Calculated properties

Calculations on trigonal niobium tungsten molybdenum telluride (NbW2MoTe8) in P3m1, #156 with rVV10 yield a unit cell volume (12 atoms) of 323.8 Å³.